We ran r2SCAN meta-GGA on the Rb-Pt-Sn compound RbPt<sub>4</sub>Sn<sub>12</sub> in Im-3 and found that its cell volume V is 861.9 Å³ and its number of atoms in the cell is 34. We ran EAM (force field) on Ta6WMo in Pmmm and found that its volume of the unit cell (8 atoms) is 138.7 Å³ and its volume per atom is 17.34 Å³. When Rb<sub>2</sub>BiIO<sub>6</sub> in Fm-3m is calculated with MACE-MPA-0 (machine-learned potential), the conventional cell volume is 637.3 Å³ and the number of formula units Z is 4. When Al<sub>4</sub>Sb<sub>3</sub>As in P-43m is calculated with DFT-LDA, the unit cell volume is 214.7 Å³ and the number of formula units Z is 1. When L10 AgAu is calculated with optB88-vdW, the unit-cell volume (Z = 1) is 35.48 Å³ and the volume per atom is 17.74 Å³. We ran r2SCAN+SOC on the Pt-Ag-Ir compound PtAgIr<sub>6</sub> in P4/mmm and found that its cell volume (Z = 1) is 117.5 Å³. We ran GGA-PBEsol on Sr<sub>2</sub>Ca<sub>4</sub>Te<sub>5</sub>Se in C2/m and found that its cell volume V (24 atoms) is 760.9 Å³. We ran r2SCAN meta-GGA on the Th-Mn-Co compound ThMnCo<sub>4</sub> in P6<sub>3</sub>mc and found that its unit cell volume (12 atoms) is 176.8 Å³. We ran r2SCAN meta-GGA on ScHSe in P-6m2 and found that its cell volume (Z = 1) is 41.70 Å³. We ran r2SCAN meta-GGA on the Co-Ni-Pt compound CoNiPt<sub>4</sub> in P4/mmm and found that its unit cell volume is 83.64 Å³ and its number of formula units Z is 1. When Ca2CrSbO6 in P21/m is calculated with r2SCAN+U, the volume of the unit cell (20 atoms) is 230.4 Å³ and the volume per atom is 11.52 Å³. When CsSi<sub>3</sub>O<sub>6</sub>(OH) in P2<sub>1</sub>2<sub>1</sub>2<sub>1</sub> is calculated with r2SCAN meta-GGA, the cell volume V is 721.0 Å³ and the number of atoms in the cell is 48. We ran N12 on the V-Ru compound VRu<sub>3</sub> in I4/mmm and found that its unit cell volume is 106.8 Å³ and its number of atoms in the cell is 8. When NiCuAl3 in P-3m1 is calculated with EAM (force field), the conventional cell volume (Z = 2) is 158.5 Å³ and the volume per atom is 15.85 Å³. When K2Tl8Se5 in C2 is calculated with r2SCAN+rVV10, the conventional cell volume is 934.5 Å³ and the number of formula units Z is 2. When Nb<sub>2</sub>AlC MAX phase is calculated with MACE-MPA-0 (machine-learned potential), the cell volume (Z = 2) is 118.3 Å³ and the volume per atom is 14.79 Å³.